Simulation summary

La3Mn2Fe3O12 [R3, No. 146] / PBE+U (remark: the magnetic order is undecided) / total magnetic moment per formula unit: 3.0 μB
Nd2BiO2 [I4/mmm, No. 139] / PBEsol+SOC (remark: other calculations of this phase find no net moment) / net magnetic moment: 6.06 μB per formula unit
RbTa2SbO8 [P2/c] / r2SCAN+rVV10 / magnetic moment per formula unit: 0.00 μB
MoTcO5 [Pnma, No. 62] / r2SCAN+U / total spin moment per formula unit: 0.00 μB
ReTiMo2Te8 [Pmm2, No. 25] / LDA / total magnetic moment: 0.00 μB per formula unit
Sc3Ni2Ir [P-3m1, No. 164] / r2SCAN / magnetic moment per formula unit: 0.14 μB
ZrNb7 [R-3m] / r2SCAN / magnetic moment: 0.00 μB per formula unit
Cs2YI2Cl4 [I4/mmm, No. 139] / r2SCAN+rVV10 / total spin moment: 0.00 μB per formula unit